DFT results

## rock-salt BaS [Fm-3m, #225], +0.75% biaxial strain in the (111) plane
PBEsol results
lowest optical phonon at the zone centre (negative if imaginary): 143.1 cm⁻¹
mean lattice thermal conductivity at 300 K: 7.122 W/(m K)
lattice thermal conductivity across the c axis at 300 K: 7.096 W/(m K)
lattice thermal conductivity along the c axis at 300 K: 7.172 W/(m K)
mean lattice thermal conductivity at 300 K with a single isotope of each element: 7.156 W/(m K)

## GaBPSb [P3m1, #156], +2% biaxial strain in the (0001) plane
GLLB-SC results
hole mass (harmonic mean over directions): 0.219 m_e

## ZnNbVO6 [Cm]
r2SCAN+rVV10 results
volume: 11.4 Å³/atom

## Li4NdPt2 [P42/mnm, #136]
PBEsol results
volume: 16.9 Å³/atom

## AgAuBe2 [P21, #4]
r2SCAN results
theoretical band gap: 0.00 eV

## ZnGaSiAs3 [Cm, #8]
r2SCAN results
electronic permittivity by r2SCAN: 11.41

## TlVCl3 [P63/mmc, #194]
r2SCAN+U results
density: 4.74 g/cm³
energy above competing phases: -14 meV/atom

## hcp Ag [P63/mmc, #194], at 4.5 GPa
PBE+rVV10L results
resistivity times mean free path, ρλ (in the basal plane): 7.992 10⁻¹⁶ Ω m²
resistivity times mean free path, ρλ (along c): 8.751 10⁻¹⁶ Ω m²